Computed values

Ag₃Y [I4/mmm, #139] by r2SCAN meta-GGA -> shortest Ag–Ag distance 3.02 Å, distance between the nearest yttrium and silver atoms 3.02 Å
LiSc2NbO6 [R3], +1.5% biaxial strain in the (0001) plane by MACE-MPA-0 (machine-learned potential) -> minimum optical phonon frequency ω_min at the Γ point (imaginary modes negative) 133.8 1/cm